First-principles data

Zr2MnRh (P4/mmm, No. 123) by HSE06 => cell volume (4 atoms) 66.74 Å³
RbIrF6 (R-3m) by PBEsol => cell volume (hexagonal axes, Z = 3) 395.0 Å³
Ba2IrPdO6 (Fm-3m) by CHGNet 0.3.0 (machine-learned potential) => cell volume (Z = 4) 585.2 Å³
O3-NaScO2 by r2SCAN => cell volume (hexagonal axes) 139.2 Å³, number of atoms in the cell 12
Sr3Fe2O5Br2 (I4/mmm) by PBE+D3(BJ) (remark: not the ground state) => cell volume 392.9 Å³, number of atoms in the cell 24, volume per atom 16.37 Å³
HfMo7 (P4/mmm) by MACE-MPA-0 (machine-learned potential) => cell volume (8 atoms) 130.2 Å³, volume per atom 16.28 Å³
distrontium iridium tetroxide (I4/mmm, No. 139) by r2SCAN => cell volume 195.6 Å³, number of atoms in the cell 14
Cd3SSeTe (Cm) by PET-OMAD-S (machine-learned potential) => cell volume (12 atoms) 345.3 Å³, volume per atom 28.77 Å³